First-principles data

With r2SCAN meta-GGA, we obtain for interstitial Co in amorphous Si4O5N2 (mean over sites, Fermi level at the valence band's top, against fcc Co) (remark: the same calculation in HSE06 failed its lab check in oxides; a learned potential made the glass) a defect formation energy (q = +2) of 0.51 eV, a defect formation energy (q = +1) of 0.72 eV and a defect formation energy (q = 0) of 2.82 eV.